First-principles data

We ran MACE-MPA-0 (machine-learned potential) on tetragonal Y₅SiSe₄ in I4/m and found that its c44 is 30.17 GPa, its Poisson's ratio (Hill) is 0.247, its longitudinal sound velocity vl (polycrystalline) is 4.870 km/s, its polycrystalline transverse sound velocity is 2.823 km/s and its Debye characteristic temperature from elastic data is 322.0 K.